Simulation summary

Crystal	Space group	Case	Functional	Result
Hf$_3$Ni$_3$Sb$_4$(110) surface	I-43d	-	r2SCAN	non-dissociative NH$_3$ adsorption energy with the r2SCAN functional -1.53 eV
BaCa$_2$Zn$_4$	Immm	-	r2SCAN	elastic tensor component C$_{11}$ 35.8 GPa; elastic tensor component C$_{12}$ 25.7 GPa; elastic tensor component C$_{13}$ 25.2 GPa; elastic tensor component C$_{22}$ 54.6 GPa; elastic tensor component C$_{23}$ 26.4 GPa; elastic tensor component C$_{33}$ 43.4 GPa
LaMnRuAs$_2$	I-4m2	-	r2SCAN	Bader volume averaged over La sites 22.4 Å³; Bader volume averaged over Mn sites 11.8 Å³; Bader volume averaged over Ru sites 19.0 Å³; Bader volume averaged over As sites 21.9 Å³
Ba$_4$La$_2$Cu$_2$O$_9$	P-4n2	-	r2SCAN	mean-field critical temperature 410 K; asymptotic Curie temperature -330 K; spin-wave bandwidth 344 meV; fastest spin-wave speed 190 km/s
TiTaTe4	P-3m1	-	r²SCAN+rVV10	perceptual lightness L* 65; CIELAB red-green coordinate a* 1; b* coordinate in CIELAB colour space 2; C*$_{ab}$ 2
LaNiCu$_2$	P-1	-	r2SCAN	ρλ figure of merit along the worst transport axis 25.3 ×10⁻¹⁶ Ω m²
MnIrSi	Pnma	(100) surface, ending in Mn over Ir	r2SCAN	workfunction 3.9 eV
MnCu$_5$As	P4/mmm	at p = 20 GPa	SCAN+rVV10	density of states N(E) averaged over approximately E$_F$ ± 0.2 eV 0.432 states/eV per atom; spin polarization around the Fermi energy -20.91 %; largest atomic spin magnetic moment 3.885 μ_B
Rb$_2$AgVS$_4$	Fddd	T = 300 K	r²SCAN+rVV10	phonon thermal conductivity (κ$_{ph}$) 0.45 W/(m·K); lattice thermal conductivity κ$_l$ in the absence of isotopic disorder 0.45 W/(m·K); lattice thermal conductivity of a polycrystal with 100 nm grains 0.40 W/(m·K); lattice heat diffusivity 0.33 mm²/s; volumetric heat capacity at constant volume 1.38 MJ/(m³ K); heat-capacity-weighted anharmonic linewidth (% of frequency) 7.4
gamma′-tetracobalt nitride	-	+2.25% (001) biaxial strain	WC	magnetic moment 1.2 μB/atom
Na$_2$TlAs	P2$_1$/m	-	r²SCANh	calculated largest energy gap near the Fermi level 0.902 eV; calculated E$_{gap}$ (HOMO-LUMO) 0.902 eV
Li$_3$UN$_3$	I4mm	-	r2SCAN	crystallographic density D$_x$ 5.89 g/cc; energy relative to the most stable decomposition products 194 meV atom⁻¹; E$_{coh}$ per atom 4.47 eV/atom